Y2Ag2Al3 [Cmcm] was studied in r²SCAN, where its density of states at the Fermi level equals 0.61 per eV per atom.

Within r²SCAN, monoclinic Zr2PdSb [P2_1/m, no. 11] is found to have a density of states at the Fermi level of 0.65 per eV per atom.